HfZr3Ta4N4 (I4mm)
functional: PBEsol
conventional cell volume: 338.0 Å³
number of formula units Z: 2

Ag$_{5}$SbS$_{4}$Cl$_{2}$ (Amm2, no. 38)
functional: r2SCAN+rVV10
conventional cell volume: 540.0 Å³
number of formula units Z: 2